Computed values

With r2SCAN+rVV10, we obtain for a (001)-oriented C4H4CdN4O6 surface (P21/c) (outermost layer H (out of HO), subsurface H (out of HN), N, C, N, CH (out of CHO), C, H, C, C, H, C, CHO, N, O, C, N, HN, HO, O, N, Cd, O, 2 O, O, Cd, N, O, HO, HN, N, C, O, N and CHO, from the bulk band edges) a surface electron affinity of 3.72 eV.
Calculations on a (010)-oriented MgTeO4 surface (P2/c) (outermost layer 2 O, subsurface Mg, from the bulk band edges) with r2SCAN meta-GGA yield a surface electron affinity of 5.13 eV.
Calculations on the (010) surface of Ag4SiSe4 (Cm) (13.2 Å film) with HSE06 hybrid DFT yield a surface electron affinity of 5.48 eV.
With HSE06 hybrid DFT, we obtain for a (010)-oriented Mo2Cu3O9 surface (P-1) (outermost layer O, subsurface O and Mo, from the bulk band edges) a surface electron affinity of 5.60 eV.
Calculations on the (10-14) surface of dolomite-type SrSn(BO3)2 (R-3) (ending in O over O and B, from the bulk band edges) with HSE06 hybrid DFT yield a surface electron affinity of 2.09 eV.
With r2SCAN+U, we obtain for a (110)-oriented V5Cs2O13 surface (I4mm) (outermost layer O, subsurface O, half a layer of Cs, V and 2 O, from the bulk band edges) a surface electron affinity of 4.43 eV.
Calculations on the (010) surface of CuB4O7 (Cmcm) (ending in O over 2 B (out of B2O4), Cu, 4 O (out of B2O4) and 2 O, from the bulk band edges) with HSE06 hybrid DFT yield a surface electron affinity of 3.29 eV.
With r2SCAN+rVV10, we obtain for a (001)-oriented C6H16Ag2Cl4N2 surface (P21/c) (outermost layer Cl, subsurface H, from the bulk band edges) a surface electron affinity of 3.14 eV.
Calculations on a (212)-oriented Nb2Li6O7 surface (P-1) (outermost layer Li, subsurface LiNbO, from the bulk band edges) with HSE06 hybrid DFT yield a surface electron affinity of 1.80 eV.
With HSE06 hybrid DFT, we obtain for the (110) surface of chalcopyrite CuGaTe2 (I-42d) (ending in CuGaTe2 over CuGaTe2, from the bulk band edges) a surface electron affinity of 3.75 eV.
Calculations on a (01-1)-oriented HfCa4N4 surface (P-1) (outermost layer Ca, subsurface N, from the bulk band edges) with r2SCAN meta-GGA yield a surface electron affinity of 0.83 eV.
Calculations on a (10-1)-oriented SbAs3Se6 surface (P21/m) (outermost layer Se, subsurface Sb, Se and AsSe, from the bulk band edges) with HSE06 hybrid DFT yield a surface electron affinity of 4.21 eV.
With r2SCAN+rVV10, we obtain for a (31-1)-oriented Ca2SrBaTe4 surface (P2/m) (outermost layer SrCaTe2 (out of Ca2SrBaTe4), subsurface Ca2SrBaTe4, from the bulk band edges) a surface electron affinity of 2.87 eV.
Calculations on the (011) surface of Na2Cr2O7 (P-1) (ending in O over O and 2 O, from the bulk band edges) with r2SCAN meta-GGA yield a surface electron affinity of 5.14 eV.
Calculations on a (010)-oriented VRbO3 surface (Pbcm) (outermost layer O, subsurface Rb, from the bulk band edges) with r2SCAN meta-GGA yield a surface electron affinity of 3.26 eV.
With GGA-PBEsol, we obtain for a (100)-oriented ZnCd4STe4 surface (Imm2) (6.7 Å slab) (remark: doubtful: the cells may differ in a second way, such as a distortion that only some of them made, so their differences needn't come from the stated change) a surface electron affinity of 3.93 eV.
With HSE06 hybrid DFT, we obtain for a (101)-oriented Mn2La2O3Se2 surface (I4/mmm) (outermost layer half a layer of MnO, subsurface La, from the bulk band edges) a surface electron affinity of 1.22 eV.
With r2SCAN+SOC, we obtain for a (001)-oriented GaCsSe2 surface (C2/c) (11.3 Å slab) a surface electron affinity of 2.45 eV.
With r2SCAN meta-GGA, we obtain for a (100)-oriented Wadsley–Roth Nb9O25P surface (I-4) (outermost layer half a layer of O, subsurface NbO2, from the bulk band edges) a surface electron affinity of 4.97 eV.
Calculations on a (10-1)-oriented In3BiS6 surface (P21/m) (outermost layer S, subsurface In and S, from the bulk band edges) with HSE06 hybrid DFT yield a surface electron affinity of 4.12 eV.
Calculations on a (0001)-oriented VCu3SeS3 surface (R3m) (outermost layer V, subsurface SeS3, from the bulk band edges) with HSE06 hybrid DFT yield a surface electron affinity of 2.53 eV.
With r2SCAN+rVV10, we obtain for the (001) surface of C9H4MnN2O4 (P21/c) (ending in H (out of CH2) over N (out of NH), C, H (out of NH), C, N, CH (out of CH2) and C, from the bulk band edges) a surface electron affinity of 3.58 eV.
Calculations on a (001)-oriented Ba5P4 surface (Cmce) (16.7 Å slab) with mBEEF yield a surface electron affinity of 1.32 eV.
Calculations on a (101)-oriented Mo2YCsO8 surface (P2/c) (outermost layer O, subsurface O and 2 O, from the bulk band edges) with HSE06 hybrid DFT yield a surface electron affinity of 3.58 eV.